DFT results

MgZn₂Se₃ (P3m1) was studied in PBEsol, where its direction-averaged n(0) equals 2.544.
Within r2SCAN, Ca₂NpIr₃ (R3̄m) is found to have a main component Vzz of the EFG tensor at Ca of 0.11 ×10²¹ V/m², a ηQ(Ca) of 0.00, an absolute value of eQV_zz/h at the calcium nucleus of 0.105 MHz and a highest NQR transition frequency for Ca of 0.023 MHz.
NaBa₂O (Cmme) was studied in r²SCAN+rVV10, where its R(450 nm) equals 33 %, its R(550 nm) equals 44 %, its R(633 nm) equals 60 % and its R(650 nm) equals 62 %.
TiGa₂Al (I4/mmm) was studied in r2SCAN, where its heat of formation equals -0.39 eV per atom.
Within HSE06, CuZr2N (R3m) (remark: doubtful: it includes the strain energy of another functional's geometry) is found to have a heat of formation of -0.85 eV per atom.
Ca₂Pd₄AuGa₃ (P4̄m2) was studied in r2SCAN, where its resistivity–mean free path product along the worst axis equals 16.1 ×10⁻¹⁶ Ω m².
Within LDA, the (101) surface of Zr5In12Sn3 (I4/m) is found to have an E_surf of 1.19 J m⁻².
Within r2SCAN, Hf7ZrO16 (I-4m2) is found to have a rigidity modulus of 64.2 GPa, a Young's modulus (Y) of 174 GPa, a Poisson ratio (ν) of 0.35, a ρ_calc of 9.94 g/cm3, a bulk modulus of elasticity of 192 GPa and a universal anisotropic index of 7.4.
Within r²SCAN+U shifted to the HSE06 gap, CoMnIO₆ (P3̄1c) is found to have a direct optical absorption onset E_onset at 1 μm⁻¹ of 3.56 eV, a calculated E_onset − Eg of 0.20 eV, a direct optical absorption onset E_onset at 10 μm⁻¹ of 3.60 eV, a 589 nm absorption coefficient due to k-conserving transitions of 0.00 per μm and an ideal solar cell efficiency for a 0.5 μm thick absorber with direct absorption only of 1.1 %.
Ba₂CoBr₆ (P2₁/c) was studied in r²SCAN+U+rVV10, where its largest sphere-integrated spin magnetic moment equals 2.67 μ_B, its average spin splitting in the highest 1 eV of occupied states equals 0.017 eV, its avg. spin splitting (CBM to CBM + 1 eV) equals 0.003 eV and its energy of the most stable non-altermagnetic spin configuration with respect to the most stable altermagnetic one equals 0.5 meV per magnetic atom.
Ce₆Pd₆P₁₇ (I4̄3m) was studied in r2SCAN, where its free-carrier plasma energy without interband screening equals 1.44 eV, its lowest plasmon energy equals 16.38 eV, its absorptance averaged over the solar spectrum in the opaque limit equals 56 %, its visible light transmission (VLT) through a 10 nm film equals 24 % and its avg. Im ε_inter for λ from 800 to 2500 nm equals 10.
Li_Zn in ordered Mg₀.₅Zn₀.₅Se (P4̄m2) was studied in r²SCAN+rVV10 with HSE06 band edges (remark: further charges may be stable), where its ZPL energy for electron capture by the 0 charge state equals 2.41 eV, its reorganization energy for electron capture by the q = 0 defect equals 0.57 eV, its average vibrational quantum for electron capture by a centre of charge 0 equals 27 meV, its Huang–Rhys factor S (lower bound, electron capture, q = 0) equals 21.3, its classical barrier for nonradiative electron capture in the 0 charge state equals 1.47 eV and its peak emission energy Eem for electron capture at charge 0 (if radiative) equals 1.83 eV.